* Zr4CSb2P [P-3m1]: PET-OMat-S (machine-learned potential) K0 126 GPa
* Fe2CoRh [Pmma]: r²SCAN formation enthalpy -0.21 eV atom⁻¹